At the DFT (r2SCAN) level, B3 beryllium selenide shows a static relative permittivity of 7. According to PBEsol+U, Li8IrO6 (R-3, rhombohedral) has a static relative permittivity of 12. According to DFT (PBEsol), BeZn4S4Se (Imm2) has a static relative permittivity of 9. According to DFT (PBEsol), Zn2Sb2O7 (C2/m, monoclinic) has a static relative permittivity of 12. At the r2SCAN and HSE06 level, PdP3O9 (P-1, triclinic) shows a static relative permittivity of 5. At the DFT (PBEsol) level, LiTaRuGe (F-43m, cubic) shows a static relative permittivity of 37. According to DFT (PBEsol), Be3Zn3S4Te2 (P3m1) has a static relative permittivity of 9. According to DFT (r2SCAN), Sr4LaO(BO3)3 (Cm, monoclinic) has a static relative permittivity of 10. At the DFT (r2SCAN) level, LiLa2AuO2Te2 (P-4m2, tetragonal) (+1.5% equibiaxial strain in (001), other strain components zero) shows a static relative permittivity of 24. According to DFT (r2SCAN), cadmium diphosphide (I4_122, tetragonal) has a static relative permittivity of 14. At the DFT (r2SCAN) level, Cs2AlCl5 (I4mm, tetragonal) shows a static relative permittivity of 5. At the DFT (r2SCAN) level, BaSrLaBiO6 (P-1) shows a static relative permittivity of 22. According to BLYP, bismuth orthogermanate (I-43d, cubic) has a static relative permittivity of 16. Experiment gives it a static permittivity of 16.3. At the DFT (PBEsol) level, Sr3HgF8 (Pm-3m, cubic) shows a static relative permittivity of 8. At the DFT (r2SCAN) level, HgP2 (Pna21) shows a static relative permittivity of 16. At the r2SCAN and r2SCAN+rVV10 level, Rb2S2 (Immm) shows a static relative permittivity of 5.